Calculated properties

Q: What does DFT (r2SCAN) give for AgCu₇ in Fm-3m, cubic?
A: The gravimetric heat capacity (T = 300 K) is 0.357 J/(g K) and the electronic specific heat C_el is 1.6 J/(mol K).

Task: estimate the DFT (r2SCAN) result for Hf6Pt7Al16 in Fm-3m.
Answer: gravimetric heat capacity (T = 300 K) 0.232 J/(g K) and electronic specific heat C_el 6 J/(mol K)

Task: estimate the DFT (r2SCAN) result for ε1-Cu₃Ge.
Answer: gravimetric heat capacity (T = 300 K) 0.381 J/(g K) and electronic specific heat C_el 0.8 J/(mol K)

Q: What does DFT (r2SCAN) give for CrB-type YSi in Cmcm?
A: The gravimetric heat capacity (T = 300 K) is 0.401 J/(g K) and the electronic specific heat C_el is 0.6 J/(mol K).

Q: What does DFT (r2SCAN) give for InCuY in P-62m, hexagonal?
A: The gravimetric heat capacity (T = 300 K) is 0.281 J/(g K) and the electronic specific heat C_el is 0.9 J/(mol K).

Task: estimate the DFT (r2SCAN) result for Al₂Hf₅C₃ in R-3m, rhombohedral.
Answer: gravimetric heat capacity (T = 300 K) 0.213 J/(g K) and electronic specific heat C_el 2 J/(mol K)

Task: estimate the r2SCAN+rVV10 result for 1T-TiTe2 in P-3m1.
Answer: gravimetric heat capacity (T = 300 K) 0.243 J/(g K) and electronic specific heat C_el 0.9 J/(mol K)

Q: What does DFT (r2SCAN) give for Cr3Ga in Pm-3n?
A: The gravimetric heat capacity (T = 300 K) is 0.426 J/(g K) and the electronic specific heat C_el is 1.2 J/(mol K).

Q: What does DFT (r2SCAN) give for V₃B₂ in P4/mbm, tetragonal?
A: The gravimetric heat capacity (T = 300 K) is 0.524 J/(g K) and the electronic specific heat C_el is 1.0 J/(mol K).

Task: estimate the DFT (r2SCAN) result for Zn₆La₂Ge₃ in P-62m, hexagonal.
Answer: gravimetric heat capacity (T = 300 K) 0.307 J/(g K) and electronic specific heat C_el 1 J/(mol K)

Task: estimate the DFT (r2SCAN) result for W7Mo in Im-3m.
Answer: gravimetric heat capacity (T = 300 K) 0.139 J/(g K) and electronic specific heat C_el 3.2 J/(mol K)

Q: What does DFT (r2SCAN) give for fcc Ca in Fm-3m?
A: The gravimetric heat capacity (T = 300 K) is 0.637 J/(g K) and the electronic specific heat C_el is 0.8 J/(mol K).

Task: estimate the DFT (r2SCAN) result for Al8C3N4 in R-3m.
Answer: gravimetric heat capacity (T = 300 K) 0.796 J/(g K) and electronic specific heat C_el 2 J/(mol K)

Q: What does DFT (r2SCAN) give for Nb₃CoS₆ in P6₃22, hexagonal?
A: The gravimetric heat capacity (T = 300 K) is 0.418 J/(g K) and the electronic specific heat C_el is 2 J/(mol K).

Task: estimate the DFT (r2SCAN) result for L12 AlCu₃.
Answer: gravimetric heat capacity (T = 300 K) 0.441 J/(g K) and electronic specific heat C_el 0.8 J/(mol K)

Task: estimate the DFT (r2SCAN) result for Ti2Bi in I4/mmm.
Answer: gravimetric heat capacity (T = 300 K) 0.239 J/(g K) and electronic specific heat C_el 1.2 J/(mol K)

Task: estimate the DFT (r2SCAN) result for WMo in Fd-3m.
Answer: gravimetric heat capacity (T = 300 K) 0.170 J/(g K) and electronic specific heat C_el 0.6 J/(mol K)